According to DFT-r2SCAN, C₂TaW (No. 194) has a crystal density of 15.11 g/cm³, an E_hull (compound itself excluded from the hull) of 193 meV per atom, a crystal binding energy relative to isolated atoms of 8.03 eV per atom and an electronic density of states at the Fermi level N(EF) of 0.44 per eV per atom. According to r²SCAN+rVV10, As₂Au₃Cs₃ (No. 166) has a crystal density of 7.32 g/cm³, an E_hull (compound itself excluded from the hull) of -56 meV per atom and a crystal binding energy relative to isolated atoms of 3.08 eV per atom.